{"formula": "Ag₂Cu₂TiS₄", "sg": "I4̄2m, #121", "case": "carriers: both", "xc": "a thermal average over PBEsol's bands (fitted to HSE06's, with spin-orbit coupling)", "m*h,cond (HSE06 bands) [m_e]": 0.863}
{"formula": "Sn2PtS4Se2", "sg": "Cm", "xc": "r²SCAN-L", "CBM effective mass [m_e]": 0.81}
{"formula": "Mg₃Hf₅", "sg": "Pmm2, #25", "xc": "r2SCAN", "unscreened plasma energy of the conduction electrons [eV]": 2.21, "minimum unscreened plasma energy over polarizations [eV]": 1.30, "energy of the lowest-lying plasmon [eV]": 15.29, "plasmonic FOM (−Re ε/Im ε) at 633 nm": 0.21, "solar absorptivity of the opaque material [%]": 39, "VLT (10 nm film) [%]": 21}
{"formula": "LaY₂Al", "sg": "Amm2, #38", "xc": "r2SCAN", "resistivity–mean free path product along the worst axis [×10⁻¹⁶ Ω m²]": 24.3, "current spin polarisation P [%]": -2}
{"formula": "AgTaS₃", "sg": "Cmcm, #63", "case": "valence-band holes", "xc": "r²SCAN + SOC", "remark": "The undoped crystal's own electrons and holes change the coefficient by 10 μV/K or more up to 10¹⁹ per cm³ at 300 K, up to 10²⁰ at 600 K and up to 10²⁰ at 900 K, and the second set's often at heavier doping and lower temperature too. Those values hang on the gap, and on giving electrons and holes the same relaxation time. r2SCAN usually makes a gap too narrow. HSE06 gives these bands a gap of 0.41 eV", "maximum S²σ/τ at 300 K [×10¹⁰ W/(m K² s)]": 4.0, "maximum S²σ/τ at 600 K [×10¹⁰ W/(m K² s)]": 10, "maximum S²σ/τ at 900 K [×10¹⁰ W/(m K² s)]": 20}
{"formula": "NiSi₂(110)/NbAs₂(001) interface", "xc": "r²SCAN+rVV10", "shortest nearest-neighbour distance across the interface [angstrom]": 2.45, "Φ(NiSi₂) − Φ(NbAs₂) [eV]": 0.818}
{"formula": "La₃Zn₄Sn₄", "sg": "C2/m, #12", "xc": "r2SCAN", "lightness (L*)": 77, "CIE a*": 1, "colour coordinate b*": -2, "C* (CIELAB color)": 2}
{"formula": "Ca₃InO₂", "sg": "P6₃/mmc, #194", "xc": "r2SCAN", "imaginary part of the interband dielectric function averaged over 800–2500 nm": 6.6, "mean absorption cross section per unit volume of a small sphere in water at wavelengths from 700 to 1350 nm [μm² per μm³]": 8.5, "mean absorption cross section per unit volume of a small sphere in water at wavelengths from 400 to 700 nm [μm² per μm³]": 38.9}
{"formula": "Mn₆GePo₄", "sg": "I4/mmm, #139", "xc": "r²SCAN+rVV10", "mean atomic volume [Å³/atom]": 26.7}
{"formula": "Zn₂GeSiN₄", "sg": "I4̄, #82", "case": "Si(Ge), host decomposition products as atomic reservoirs", "xc": "r²SCAN with HSE06 band edges", "defect formation energy ΔHD,q (q = +2, EF = EV) [eV]": 0.79, "defect formation energy ΔHD,q (q = 0, EF = EV) [eV]": -0.04}
{"formula": "Na4Cr3UO14", "sg": "P-1", "xc": "r2SCAN", "mean Bader effective charge QB of Na [e]": 0.91, "mean Bader effective charge QB of Cr [e]": 2.20, "mean Bader effective charge QB of U [e]": 3.09, "mean Bader effective charge QB of O [e]": -0.95}
{"formula": "Ta₃SCl₇", "sg": "Cm, #8", "xc": "r²SCAN+rVV10 shifted to the HSE06 gap", "refractive index nb at 589 nm": 1.60, "refractive index for 589 nm light polarised at an angle of 3° to the a-axis": 1.87, "n (λ = 589 nm, E nearly ⊥ ab)": 2.15}
{"formula": "Co₃SnTe₅", "sg": "P2/m, #10", "xc": "r2SCAN", "plasma frequency ωp [eV]": 2.17, "vF,rms [×10⁵ m/s]": 3.39, "ρ0λ product [×10⁻¹⁶ Ω m²]": 38.3, "min. plasma freq. [eV]": 1.73, "largest principal plasma frequency [eV]": 2.78, "ρλ product along the best axis [×10⁻¹⁶ Ω m²]": 25.5}
{"formula": "amorphous La39Sc31Al30 oxide", "xc": "r2SCAN", "remark": "a learned potential made the glass", "εs": 18.541}
{"formula": "V2SiO6", "sg": "P21", "xc": "r²SCAN+U", "remark": "the magnetic order is undecided", "net spin moment [Bohr magnetons per atom]": 0.22}
{"formula": "Ba₂SrSeO₆", "sg": "Fm3̄m, #225", "case": "for T = 600 K", "xc": "r2SCAN", "cubic anharmonic force as a percentage of the harmonic force at classical thermal displacements": 17, "four-phonon percentage of the total scattering rate of heat-carrying phonons": 31, "coherence contribution to lattice thermal conductivity in percent": 20}